Simulation summary

CuPd2Zr in #59 by DFT (r2SCAN) -> density of states at the Fermi energy 0.37 per eV per atom